We ran r²SCAN on potassium tantalate [Amm2, No. 38] and found that its volume of the unit cell is 127.6 Å³ and its number of atoms in the cell is 10.